Calculated properties

- trigonal AlB2NSb2 (No. 156): hybrid DFT (HSE06) unit cell volume 93.95 Å³, number of formula units Z 1, volume per atom 15.66 Å³
- monoclinic TiO2 (No. 12): DFT (r2SCAN) volume of the unit cell (Z = 6) 210.3 Å³
- Sc6SnAs2Se3 (C2/m): DFT (r2SCAN) cell volume 512.6 Å³, number of atoms in the cell 24
- triclinic C4H12I6O4Ta2 (No. 2): HSE06+D3 unit cell volume (Z = 1) 506.5 Å³, volume per atom 18.09 Å³
- tetragonal SbSO (No. 139): hybrid DFT (HSE06) conventional cell volume (Z = 4) 208.0 Å³, volume per atom 17.33 Å³
- 3R-LaCuO2: PET-MAD-S 1.6 (machine-learned potential) cell volume V (hexagonal axes) 215.2 Å³, number of atoms in the cell 12, volume per atom 17.93 Å³
- NaNi2S2 (I4/mmm): DFT (r2SCAN) unit-cell volume 163.2 Å³, number of formula units Z 2, volume per atom 16.32 Å³
- monoclinic Sc3ZrO (No. 8): DFT (r2SCAN) volume of the unit cell (20 atoms) 384.0 Å³
- orthorhombic CsCuZnTe2 (No. 67): r²SCAN+rVV10 conventional cell volume 646.2 Å³, number of formula units Z 4
- Mo2SSe3 (P-3m1): GFN1-xTB (tight binding) (remark: doubtful: it relaxed to a cell whose proportions differ from the given one's by over 8%) cell volume 236.2 Å³, number of atoms in the cell 12
- triclinic Bi3Sb3S4Te5 (No. 1): rVV10 unit cell volume 466.0 Å³, number of formula units Z 1, volume per atom 31.07 Å³
- Ta4ReSi3 (I4/mcm): DFT (r2SCAN) volume of the conventional unit cell (32 atoms) 487.0 Å³
- monoclinic Nb2VC2 (No. 12): PET-MAD-S 1.6 (machine-learned potential) unit-cell volume 244.1 Å³, number of formula units Z 4
- tetragonal CaLa2SnN (No. 123): r²SCAN+rVV10 unit cell volume (Z = 1) 126.9 Å³, volume per atom 25.37 Å³
- Au3In2Bi (C2/m): WC conventional cell volume 263.2 Å³, number of formula units Z 2
- rhombohedral ordered Ga0.2Al0.8N (No. 160): r²SCAN+D3(BJ) volume of the unit cell (hexagonal axes) 315.6 Å³, number of atoms in the cell 30, volume per atom 10.52 Å³
- RbNaHI (P4mm): AM05 unit cell volume (Z = 1) 138.8 Å³
- pirquitasite (Ag2ZnSnS4) (No. 82): r²SCAN+D3(BJ)-ATM unit-cell volume (16 atoms) 362.9 Å³
- trigonal Li2SnN2 (No. 164): vdW-DF2 volume of the conventional unit cell (Z = 1) 54.17 Å³
- cubic VNiSb (No. 216): DFT (r2SCAN) unit-cell volume (Z = 4) 202.0 Å³
- tetragonal CaEuH2Cl2 (No. 99): DFT (r2SCAN) unit cell volume 105.7 Å³, number of atoms in the cell 6
- WMoSi4 (P4/mmm): DFT (r2SCAN) cell volume V 80.34 Å³, number of atoms in the cell 6, volume per atom 13.39 Å³
- monoclinic SrCeI4 (No. 15): DFT (r2SCAN) unit cell volume (Z = 4) 962.6 Å³
- Na2PbZnO4 (I-4): r²SCAN+rVV10 unit-cell volume (16 atoms) 225.3 Å³